Computed values

## NaCuNpTe3 (Cmcm)
r2SCAN+rVV10 results
calculated smallest valence-to-conduction band separation at the same k-point: 0.63 eV
calculated E_g^SOC: 0.50 eV

## Pd14SnSb (No. 123)
r2SCAN results
elastic modulus c11: 233 GPa
elastic modulus c12: 127 GPa
elastic modulus c13: 164 GPa
elastic modulus c33: 209 GPa
elastic modulus c44: 77.6 GPa
elastic modulus c66: 26.5 GPa

## Tl2Zn(H2P2O7)2·2H2O (No. 2)
r2SCAN results
shortest H–O distance: 0.98 Å
shortest P–O distance: 1.50 Å
shortest Zn–O distance: 2.07 Å
shortest Tl–O distance: 2.81 Å

## Ti8C3N (No. 186)
r2SCAN results
ε′(633 nm): -1.2
imaginary permittivity ε″ at 633 nm: 16

## Mg3MoN4 (Pmn21), interstitial Mg
r2SCAN with HSE06 band edges results
remark: further charges may be stable
zero-phonon energy for hole capture at a centre of charge +1: 3.07 eV
average vibrational quantum for hole capture by a center of charge +1: 78 meV
luminescence band maximum for radiative capture of a hole by the defect with charge +1: 2.48 eV

## ScMn3Co8Si4 (Pm-3m)
r2SCAN results
crystallographic density D_x: 7.32 g/cm^3
decomposition energy ΔE_d (compound minus competing phases): 24 meV per atom
E_coh per atom: 4.88 eV atom⁻¹
N(E_F): 0.24 per eV per atom

## Pd3Ag13 (No. 38)
r2SCAN results
volume: 16.8 Å3/atom

## B4C (No. 8)
r2SCAN results
magnetic moment: 0.00 Bohr magnetons per atom